At the DFT (r2SCAN) level, GdZnPO (space group #166) shows a rms displacement at 298 K (Gd, c) of 0.068 Å, a rms displacement at 298 K (Gd, perpendicular to c) of 0.068 Å, a rms displacement at 298 K (Zn, c) of 0.099 Å, a rms displacement at 298 K (Zn, perpendicular to c) of 0.089 Å, a rms displacement at 298 K (P, c) of 0.076 Å and a rms displacement at 298 K (P, perpendicular to c) of 0.079 Å.